Calculated properties

Crystal	Symmetry	Theory	Result
BaMg4Sr	F-43m, No. 216	PET-OMAD-S (machine-learned potential)	conventional cell volume 759.2 Å³; number of atoms in the cell 24
PrZnSbO	P4/nmm	MACE-MPA-0 (machine-learned potential)	cell volume V (8 atoms) 170.3 Å³
NiBrI	R3m	PBE+D3(BJ)	unit-cell volume (hexagonal axes) 226.5 Å³; number of atoms in the cell 9
Co2HfSi2	I4/mmm, No. 139	SevenNet-0 (machine-learned potential)	volume of the unit cell (10 atoms) 133.8 Å³
Na2CdO2	Cc	r2SCAN+U	cell volume 295.2 Å³; number of formula units Z 4
BiIn2Se	Cmmm, No. 65	PET-OMat-S (machine-learned potential)	cell volume 233.1 Å³; number of atoms in the cell 8
Cs4O4Ru	C2/m, No. 12	DFT-r2SCAN	conventional cell volume 443.3 Å³; number of formula units Z 2
TbTe	Fm-3m, No. 225	r2SCAN+rVV10	unit cell volume (Z = 4) 231.0 Å³; volume per atom 28.87 Å³
BaHN	I4mm, No. 107	DFT-r2SCAN	unit cell volume (6 atoms) 104.6 Å³
LaAgPb2Al	I-4m2	DFT-r2SCAN	conventional cell volume 265.4 Å³; number of atoms in the cell 10
Br2CsF2Rb	I4mm, No. 107	SevenNet-l3i5+D3(BJ) (machine-learned potential)	volume of the conventional unit cell 351.7 Å³; number of formula units Z 2
HfO4Si	F-43m, No. 216	DFT-PBEsol	cell volume 552.6 Å³; number of formula units Z 4
AsGaIn2N2	P3m1, No. 156	rev-vdW-DF2	volume of the conventional unit cell (Z = 1) 110.7 Å³
Ca3Ag3P2Bi	P-6	DFT-PBE	unit cell volume (9 atoms) 201.6 Å³
Ag2Al	Pnma, No. 62	DFT-PBEsol	cell volume 192.9 Å³; number of atoms in the cell 12
O4TbV	I41/amd, No. 141	r2SCAN+D3	cell volume V 319.7 Å³; number of formula units Z 4; volume per atom 13.32 Å³
SnO2	P6222	DFT-PBE	volume of the unit cell (9 atoms) 209.6 Å³
Al3BN4	Cm	PET-OMat-S (machine-learned potential)	volume of the unit cell (16 atoms) 151.4 Å³; volume per atom 9.464 Å³
O8Sn3Ti	P3m1, No. 156	DFT-PBEsol	unit cell volume 331.3 Å³; number of formula units Z 1
C14H11BrN2O4	P-1, No. 2	r2SCAN+rVV10	unit-cell volume 628.5 Å³; number of atoms in the cell 64
IrPd	R-3m, No. 166	DFT-PBE	unit-cell volume (hexagonal axes) 178.1 Å³; number of atoms in the cell 12
CdF3Na	Cmcm, No. 63	DFT-r2SCAN	unit-cell volume (20 atoms) 269.0 Å³
AsSe2Sn3	C2/c, No. 15	r2SCAN+rVV10	unit-cell volume (24 atoms) 613.0 Å³
WMo5N3	P3m1	DFT-r2SCAN	cell volume V (Z = 1) 107.7 Å³